With LDA, we obtain for hcp Ag [No. 194] a unit cell volume of 32.54 Å³, a number of atoms in the cell of 2 and a volume per atom of 16.27 Å³.
With PET-MAD-S 1.6 (machine-learned potential), we obtain for K5H4Cl [No. 166] a conventional cell volume (hexagonal axes) of 730.3 Å³ and a number of atoms in the cell of 30.
With r²SCAN, we obtain for Ru2Co2MnB [No. 194] a cell volume of 135.2 Å³ and a number of formula units Z of 2.
Calculations on BiZn4Mg [No. 216] with r²SCAN yield a conventional cell volume of 439.7 Å³ and a number of atoms in the cell of 24.
With HSE06, we obtain for Cd4MnSe4Te [I-4] a unit cell volume (Z = 2) of 590.0 Å³.
With r²SCAN, we obtain for TiSrN2 [No. 129] a volume of the unit cell (Z = 2) of 115.9 Å³.
Calculations on Rb2Cs2OAt2 [No. 139] with PET-MAD-S 1.6 (machine-learned potential) yield a conventional cell volume (14 atoms) of 661.9 Å³.
With PBEsol, we obtain for ordered Ga0.6Al0.4P0.4Sb0.6 [No. 119] a unit cell volume of 502.9 Å³, a number of atoms in the cell of 20 and a volume per atom of 25.15 Å³.
Calculations on Sc5GeS4 [No. 87] with r²SCAN yield a unit cell volume of 369.1 Å³ and a number of formula units Z of 2.
With PET-MAD-S 1.6 (machine-learned potential), we obtain for YRh2Ga2C [Fmmm] a cell volume V of 401.4 Å³ and a number of formula units Z of 4.
Calculations on Mn2As2Se5S3 [No. 1] with r2SCAN+rVV10 yield a cell volume of 254.0 Å³ and a number of formula units Z of 1.
Calculations on Ag2O3 [No. 43] with WC yield a conventional cell volume (40 atoms) of 492.3 Å³.